{"compound": "palladium diselenide", "space_group": "P2₁/c, monoclinic", "method": "WC", "remark": "doubtful: the cell's symmetry or starting geometry may have kept it from a lower structure", "unit cell volume [Å³]": 123.9, "number of formula units Z": 2}
{"compound": "ordered Mo₀.₅W₀.₅S₂", "space_group": "Cm, monoclinic", "method": "optB88-vdW", "unit cell volume [Å³]": 218.8, "number of atoms in the cell": 12, "volume per atom [Å³]": 18.23}
{"compound": "Sc₂BiAs", "space_group": "R3̄m, rhombohedral", "method": "PET-OMAD-S (machine-learned potential)", "unit cell volume (hexagonal axes, Z = 3) [Å³]": 273.7}
{"compound": "pyrite-type platinum diantimonide", "method": "PBE0", "unit cell volume [Å³]": 269.8, "number of formula units Z": 4}
{"compound": "RhNbO₄", "space_group": "P2₁, monoclinic", "method": "r2SCAN", "unit cell volume (Z = 2) [Å³]": 134.6}
{"compound": "Ca₃NiCu₃", "space_group": "C2/m, monoclinic", "method": "r2SCAN", "unit cell volume [Å³]": 590.0, "number of atoms in the cell": 28, "volume per atom [Å³]": 21.07}
{"compound": "NbMoSn₂S₈", "space_group": "Pmm2, orthorhombic", "method": "PBE+D3(BJ)", "unit cell volume (Z = 1) [Å³]": 244.9}
{"compound": "BaTi2SnO6", "space_group": "P4/mmm", "method": "MACE-MPA-0+D3(BJ) (machine-learned potential)", "unit cell volume [Å³]": 125.1, "number of formula units Z": 1}
{"compound": "ordered HgS₀.₂₅Te₀.₇₅", "space_group": "P4̄3m, cubic", "method": "r2SCAN+D3(BJ)", "unit cell volume (8 atoms) [Å³]": 260.4}
{"compound": "Na2MoO3", "space_group": "C2/m", "method": "r2SCAN", "unit cell volume (24 atoms) [Å³]": 278.9, "volume per atom [Å³]": 11.62}
{"compound": "BaCa₂F₆", "space_group": "Immm, orthorhombic", "method": "HSE06", "unit cell volume (18 atoms) [Å³]": 281.9}
{"compound": "Cs₂KLuCl₆", "space_group": "Fm3̄m, cubic", "method": "PBEsol", "unit cell volume (40 atoms) [Å³]": 1329, "volume per atom [Å³]": 33.23}